{"compound": "barium metatantalate", "space_group": "P63/mcm", "method": "r²SCAN", "electronic permittivity": 3.70, "lowest optical vibration at Γ [cm⁻¹]": 19, "highest vibration at Γ, with the longitudinal shift [cm⁻¹]": 774}
{"compound": "cesium sulfamate", "space_group": "Pnma", "method": "r²SCAN", "field gradient Vzz (Cs) [×10²¹ V/m²]": -3.66, "field gradient's asymmetry (Cs)": 0.66, "quadrupole coupling size (Cs) [MHz]": 0.303, "highest NQR line (Cs) [MHz]": 0.062, "field gradient Vzz (N) [×10²¹ V/m²]": -9.04, "field gradient's asymmetry (N)": 0.30}
{"compound": "La4SbNSe2", "space_group": "Cmcm", "method": "r2SCAN+rVV10", "quadrupole coupling size (N) [MHz]": 0.548, "highest NQR line (N) [MHz]": 0.411, "field gradient Vzz (Se) [×10²¹ V/m²]": 1.83, "field gradient's asymmetry (Se)": 0.43}
{"compound": "NaPmTe2", "space_group": "R-3m", "method": "r2SCAN+rVV10", "remark": "4f levels left out", "energy above hull [meV/atom]": 0.0, "density [g/cm³]": 5.42, "formation energy with spin-orbit coupling [eV/atom]": -1.567}
{"compound": "gallium(II) sulfide", "space_group": "R-3m", "system": "substitutional F impurity at the S site", "method": "DD-RSH-CAM", "remark": "further charges may be stable", "transition level above valence band (+1/-1) [eV]": 1.60, "transition level below conduction band (+1/-1) [eV]": 1.17}
{"compound": "MgY6Zn5", "space_group": "Immm", "method": "r²SCAN", "nearest neighbours (Y–Zn) [Å]": 3.04, "nearest neighbours (Y–Mg) [Å]": 3.17}
{"compound": "copper(II) sulfate", "space_group": "P-1", "method": "r2SCAN+U", "largest spin moment within a sphere [μB]": 0.75, "experimental value": "CuSO4 (CuSO4 type, Pnma): ordered moment 0.8 μB (for Cu, neutron diffraction)"}
{"compound": "La4MgSc", "space_group": "P4/mmm", "method": "r²SCAN", "magnetisation [T]": 0.015, "spin polarisation at Fermi level [%]": 19}
{"compound": "BaAl2O(BO3)2", "space_group": "R32", "system": "O vacancy, site 18f at 0.03 0.57 0.93", "method": "r2SCAN with HSE06 band edges", "zero phonon line (electron capture at charge +2) [eV]": 3.62, "relaxation energy (electron capture at charge +2) [eV]": 2.19, "mean phonon energy (electron capture at charge +2) [meV]": 35, "lower bound on the Huang Rhys factor (electron capture at charge +2)": 63.0, "classical barrier to nonradiative capture (electron capture at charge +2) [eV]": 0.23, "emission peak if radiative (electron capture at charge +2) [eV]": 1.43}
{"compound": "MoV3", "space_group": "Fm-3m", "system": "(110) facet, 8.5-Å-thick slab", "method": "PBEsol", "density of states within about 0.2 eV of the Fermi level [states/eV per atom]": 1.212}
{"compound": "As2BaCdSr", "space_group": "Cmc21", "system": "(100) facet, 4.5-Å-thick slab", "method": "HSEsol", "remark": "doubtful: it includes the strain energy of another functional's geometry", "surface energy [J/m2]": 0.70}
{"compound": "Mn3O14P4Sr", "space_group": "P21/c", "method": "r2SCAN+U", "electron density of states mass [m_e]": 0.31, "effective density of conduction states at 300 K [per cm³]": 4.3e+18, "distance to the next conduction band of its spin [eV]": 0.87, "distance to the conduction bottom of the other spin [eV]": 0.20, "hole mass [m_e]": 14, "hole density of states mass [m_e]": 7.9}
{"compound": "ScZn", "space_group": "Pm-3m", "method": "r²SCAN", "energy of formation [eV/atom]": -0.37}
{"compound": "CdMgS4Zn2", "space_group": "I-42m", "method": "PBEsol", "bulk modulus [GPa]": 68}
{"compound": "laurionite-type strontium hydroxide iodide", "method": "r²SCAN", "highest polar longitudinal frequency [cm-1]": 3773}
{"compound": "CrMo4Nb5", "space_group": "P4/mmm", "method": "r²SCAN", "plasma frequency [eV]": 6.54, "rms Fermi velocity [×10⁵ m/s]": 6.01, "resistivity times mean free path [×10⁻¹⁶ Ω m²]": 7.89, "lowest plasma frequency [eV]": 5.37, "highest plasma frequency [eV]": 7.05, "resistivity times mean free path along best axis [×10⁻¹⁶ Ω m²]": 6.76}
{"compound": "TiPt8 deposited on CdTe (110)", "method": "r2SCAN with HSE06 band edges", "remark": "this method failed its lab check", "electron barrier [eV]": -0.07, "hole barrier [eV]": 1.31}
{"compound": "Br6K2MgV", "space_group": "P21/c", "method": "r2SCAN+U+rVV10", "magnetisation [T]": 0.13}
{"compound": "wurtzite zinc(II) oxide", "space_group": "P63mc", "system": "substitutional Mn impurity at the Zn site", "method": "r2SCAN with HSE06 band edges", "zero phonon line (hole capture at charge 0) [eV]": 1.41, "relaxation energy (hole capture at charge 0) [eV]": 0.61, "classical barrier to nonradiative capture (hole capture at charge 0) [eV]": 0.27, "emission peak if radiative (hole capture at charge 0) [eV]": 0.81}
{"compound": "ScIrGa", "space_group": "P-62m", "system": "(10-10) surface, 12.1 Å film", "method": "r2SCAN+SOC", "density of states within about 0.2 eV of the Fermi level [states/eV per atom]": 0.656}
{"compound": "As7Nd8O32Si", "space_group": "I222", "method": "r²SCAN", "volume [Å³/atom]": 14.2}
{"compound": "Ga3PdPtRhSc3", "space_group": "P-6", "method": "r²SCAN", "absorption of a small sphere in water (400 to 700 nm) [μm²/μm³]": 14, "absorption of a small sphere in water (700 to 1350 nm) [μm²/μm³]": 6.0}
{"compound": "AgCaSr4", "space_group": "P4/mmm", "method": "r²SCAN", "elastic constant (C11) [GPa]": 33.5, "elastic constant (C12) [GPa]": 2.7, "elastic constant (C13) [GPa]": 13.8, "elastic constant (C33) [GPa]": 19.0, "elastic constant (C44) [GPa]": 9.5, "elastic constant (C66) [GPa]": 1.9}
{"compound": "cadmium(II) oxide", "space_group": "Fm-3m", "system": "electrons as charge carriers", "method": "HSE06 + SOC", "Seebeck coefficient at 300 K (doping 1e+18 per cm³) [μV/K]": -266, "Seebeck coefficient at 300 K (doping 1e+19 per cm³) [μV/K]": -101, "Seebeck coefficient at 300 K (doping 1e+20 per cm³) [μV/K]": -26}
{"compound": "CoPt2", "space_group": "I4/mmm", "system": "(101) facet, outermost layer Co, subsurface Pt", "method": "r²SCAN", "work function [eV]": 4.69}
{"compound": "CrCuS3Sr", "space_group": "P21/m", "system": "for T = 300 K", "method": "r²SCAN", "median free path (heat carriers) [nm]": 37, "median speed (heat carriers) [km/s]": 2.7, "median lifetime (heat carriers) [ps]": 12}
{"compound": "AcInTeO6", "space_group": "P-31c", "method": "r²SCAN", "field gradient Vzz (Te) [×10²¹ V/m²]": 1.53, "field gradient's asymmetry (Te)": 0.00, "field gradient Vzz (O) [×10²¹ V/m²]": 10.1, "field gradient's asymmetry (O)": 0.54, "quadrupole coupling size (O) [MHz]": 6.26, "highest NQR line (O) [MHz]": 1.79}
{"compound": "NbRhV4", "space_group": "F-43m", "system": "uniaxially strained by +1.5% along [001]", "method": "HSE06", "density of states within about 0.2 eV of the Fermi level [states/eV per atom]": 0.803, "energy relative to the unstrained cell [meV/atom]": 1.651, "uniaxial stress, positive in tension [GPa]": 2.422}
{"compound": "Nb3AsS3", "space_group": "P63/m", "system": "(21-30) surface", "method": "r2SCAN+rVV10", "work function [eV]": 4.92}
{"compound": "Gd8V7O24", "space_group": "P-1", "method": "HSE06", "theoretical band gap [eV]": 1.66}
{"compound": "HfIn4Ta", "space_group": "P4/mmm", "method": "MACE-MPA-0 (machine-learned potential)", "energy of formation [eV/atom]": 0.03}
{"compound": "Cr3Si on Si(110), with segregated Ge", "method": "r²SCAN", "interface energy [J/m²]": 1.78}